Computed values

At the r2SCAN+rVV10 level, amorphous Ti-La-O (cation ratio Ti:La = 82:18) (remark: a learned potential made the glass; this method failed its lab check; its conductivities tend to be low) shows a κAF(600 K) of 1.25 W/mK.